r²SCAN+rVV10 gives Cu<sub>2</sub>Rb<sub>2</sub>Te<sub>4</sub>Th (space group C2/m) a nearest-neighbour bond length d(Cu–Te) of 2.63 angstrom, a nearest-neighbour bond length d(Th–Te) of 3.11 angstrom and a nearest-neighbour bond length d(Rb–Te) of 3.58 angstrom.
r2SCAN meta-GGA predicts that Au<sub>2</sub>In<sub>5</sub>La<sub>4</sub> (space group P2/m) has a shortest Au–Au distance of 2.92 angstrom, a nearest-neighbour bond length d(Au–In) of 3.05 angstrom, a shortest In–In distance of 3.05 angstrom and a nearest-neighbour bond length d(La–Au) of 3.13 angstrom.
r2SCAN meta-GGA predicts that CoSi<sub>2</sub>Tm (space group Cmcm) has a nearest-neighbour bond length d(Co–Si) of 2.19 angstrom and a nearest-neighbour bond length d(Tm–Si) of 2.98 angstrom.
r2SCAN meta-GGA gives GaY<sub>3</sub>Zn (space group Cmcm) a nearest-neighbour bond length d(Y–Zn) of 3.06 angstrom and a nearest-neighbour bond length d(Y–Ga) of 3.07 angstrom.
r2SCAN meta-GGA gives CaIn<sub>2</sub>Mg<sub>5</sub> (space group Immm) a nearest-neighbour bond length d(Mg–In) of 2.93 angstrom and a nearest-neighbour bond length d(Ca–In) of 3.31 angstrom.
r2SCAN meta-GGA gives AgCuY<sub>2</sub> (space group Fm-3m) a nearest-neighbour bond length d(Y–Ag) of 3.07 angstrom and a nearest-neighbour bond length d(Y–Cu) of 3.07 angstrom.
r²SCAN+rVV10 gives rhombohedral Cs4PrAc3S8 (space group R-3m) a nearest-neighbour bond length d(Pr–S) of 2.92 angstrom, a nearest-neighbour bond length d(Ac–S) of 2.99 angstrom and a nearest-neighbour bond length d(Cs–S) of 3.53 angstrom.
r2SCAN meta-GGA gives HfK<sub>2</sub>MgS<sub>4</sub> (space group P2/m) a nearest-neighbour bond length d(Hf–S) of 2.55 angstrom, a nearest-neighbour bond length d(Mg–S) of 2.62 angstrom and a nearest-neighbour bond length d(K–S) of 3.08 angstrom.